Computed values

Ag₄S₃Tl [P4/mmm, tetragonal] by r2SCAN -> cell volume 174.3 Å³, number of atoms in the cell 8, volume per atom 21.79 Å³
Cu₂Mg₃O₅ [R3̄m, rhombohedral] by MACE-MPA-0 (machine-learned potential) -> cell volume (hexagonal axes) 291.4 Å³, number of formula units Z 3, volume per atom 9.712 Å³
Na₂O₄RbTa [I4̄2m, tetragonal] by r2SCAN -> cell volume (16 atoms) 268.5 Å³
PbSnSTe [P21/m] by SOGGA11 -> cell volume (Z = 2) 222.7 Å³, volume per atom 27.84 Å³
Li₃PO₄ (trilithium phosphate) [I4̄2m, tetragonal] by HSE06 -> cell volume 153.7 Å³, number of atoms in the cell 16, volume per atom 9.606 Å³
Cu₃Fr₃Sb₂ [R3̄m, rhombohedral] by r2SCAN -> cell volume (hexagonal axes) 882.2 Å³, number of atoms in the cell 24
Ir2N [Fm-3m] by PBEsol -> cell volume 149.3 Å³, number of formula units Z 4
CO₈Si₃ [P3m1, trigonal] by PBE -> cell volume (Z = 1) 184.6 Å³
Ga2SSe2 [I41md] by SevenNet-l3i5 (machine-learned potential) -> cell volume 576.7 Å³, number of formula units Z 4
MgRh₂ [P6₃/mmc, hexagonal] by r2SCAN -> cell volume 188.4 Å³, number of formula units Z 4
C₂GeSi [I4̄2d, tetragonal] by PBE -> cell volume 181.1 Å³, number of formula units Z 4
YFeNiGeSi [Imm2] by r2SCAN -> cell volume (10 atoms) 156.9 Å³
CdO₄Zn₃ [P4̄3m, cubic] by PBEsol -> cell volume (8 atoms) 102.1 Å³
AsBaFTe₂ [C2/m, monoclinic] by HSE06+D3(BJ) -> cell volume 550.9 Å³, number of atoms in the cell 20
C14 Be2W [P63/mmc] by optPBE-vdW -> cell volume 127.0 Å³, number of atoms in the cell 12
GeSiTiZr [Pm, monoclinic] by SevenNet-l3i5 (machine-learned potential) -> cell volume (16 atoms) 274.3 Å³, volume per atom 17.15 Å³
Pd₂Sb [I4/mmm, tetragonal] by r2SCAN -> cell volume 215.0 Å³, number of formula units Z 4
MnO₆TeZn [P3̄1c, trigonal] by r2SCAN+U -> cell volume 193.0 Å³, number of atoms in the cell 18
Al₃As₃GaSb [R3m, rhombohedral] by PET-OMAD-S (machine-learned potential) -> cell volume (hexagonal axes) 584.1 Å³, number of atoms in the cell 24
As₃In₄P [Pmm2, orthorhombic] by r2SCAN+rVV10 -> cell volume (8 atoms) 219.4 Å³
AlBiClS₄Sb [Cm, monoclinic] by rVV10 -> cell volume (Z = 2) 365.7 Å³, volume per atom 22.86 Å³
YScNb2Ge2 [P4mm] by SCAN -> cell volume (Z = 1) 120.8 Å³
CaZn2As2 [P-3m1] by r2SCAN -> cell volume (5 atoms) 104.0 Å³
CaIrLaZn [Amm2, orthorhombic] by HSE06 -> cell volume (8 atoms) 199.6 Å³, volume per atom 24.95 Å³
Pd₂Si₂Tb [I4/mmm, tetragonal] by r2SCAN -> cell volume 169.9 Å³, number of formula units Z 2
BiIn₃Te₂ [I4/mmm, tetragonal] by MACE-MPA-0 (machine-learned potential) -> cell volume (Z = 2) 372.9 Å³
Ti2MoWC2N2 [Pm] by PBE -> cell volume 82.30 Å³, number of formula units Z 1
RuCuAl3 [I4mm] by MACE-MPA-0 (machine-learned potential) -> cell volume (Z = 2) 135.9 Å³
AgK₂Sb [Cmcm, orthorhombic] by SOGGA -> cell volume 525.6 Å³, number of atoms in the cell 16, volume per atom 32.85 Å³
C₃Hf₂Ti [Pnma, orthorhombic] by r2SCAN -> cell volume 282.5 Å³, number of formula units Z 4
scacchite (MnCl2) [R-3m] by PBE+D3 (remark: D3 may have made this false) -> cell volume (hexagonal axes) 200.7 Å³, number of atoms in the cell 9
α′-CoFe by MEAM (force field) -> cell volume 23.36 Å³, number of atoms in the cell 2